Calculations on VW2B6 [R-3m, rhombohedral] with r²SCAN yield a volume of the conventional unit cell (hexagonal axes, Z = 3) of 234.1 Å³.
With rVV10, we obtain for CTe2 [P42/mnm] a volume of the conventional unit cell (Z = 2) of 210.1 Å³.
Calculations on CaHf2SnO6 [Pmn2_1, orthorhombic] with GGA-PBE yield a volume of the conventional unit cell of 271.6 Å³ and a number of atoms in the cell of 20.
Calculations on Pd4Cu [I4/mmm, tetragonal] with r²SCAN yield a volume of the conventional unit cell of 142.8 Å³ and a number of formula units Z of 2.